First-principles data

Within PBEsol+DMFT, TiCuSiP [P4/nmm] (in the unit cell of ZrCuSiP) is found to have an electronic specific-heat coefficient γ of 3.068 mJ/(mol K²).

Within PBEsol+DMFT, Ta3Ru [Fm-3m] is found to have an electronic specific-heat coefficient γ of 5.408 mJ/(mol K²).